Computed values

[r²SCAN] Zr4O6(OH)4·H2O (Cc): total spin moment per formula unit = 0.00 μB